| formula | space group | system | theory | remark | result |
|---|---|---|---|---|---|
| KPdH | Cmcm, no. 63 | (100) surface plane, 8.2 Å thick film | DFT-HSE06 | - | distance between the film's outermost nuclei 5.453 Å; shortest distance between two atoms 1.720 Å |
| ScIn3AlN5 | Imm2, no. 44 | (100) surface plane, 5.1 Å thick film | DFT-r2SCAN | doubtful: the cell's symmetry or starting geometry may have kept it from a lower structure | distance between the film's outermost nuclei 3.725 Å |
| MoCuAl4 | P4/mmm, no. 123 | (101) surface plane, 13.5 Å thick film | DFT-r2SCAN | doubtful: the cells may differ in a second way, such as a distortion that only some of them made, so their differences needn't come from the stated change | distance between the film's outermost nuclei 11.04 Å; shortest distance between two atoms 2.349 Å |